First-principles data

DD-RSH-CAM run on InVO4 (Cmcm), H in an interstitial position (H_i) finished: transition level ε(+1/0) measured from the VBM = 3.18 eV, transition level ε(+1/0) measured down from the CBM = 3.20 eV
r2SCAN run on Ti3Mo13 (Amm2) finished: single-crystal elastic constant C44 = 137 GPa, single-crystal elastic constant C55 = 87.7 GPa, single-crystal elastic constant C66 = 82.2 GPa